Calculations on rhombohedral indium oxide with HSEsol yield a cell volume (hexagonal axes, 30 atoms) of 371.3 Å³.
Calculations on Sn₂ZnMgSb₄ (I-42m) with r2SCAN+rVV10 yield a volume of the unit cell of 522.6 Å³ and a number of formula units Z of 2.
Calculations on KAgF3 (Pnma) with HSE06 yield a volume of the unit cell of 332.6 Å³, a number of atoms in the cell of 20 and a volume per atom of 16.63 Å³.
With r2SCAN, we obtain for Au₂AgK₃Sb₂ (C2/m) a unit-cell volume of 491.0 Å³, a number of atoms in the cell of 16 and a volume per atom of 30.69 Å³.